Computed values

MACE-MPA-0 (machine-learned potential) predicts that cinnabar mercury telluride (+2.4% shear strain between [11-20] and [0001]) has a lowest ω_opt(Γ) (< 0 if imaginary) of 23.09 1/cm.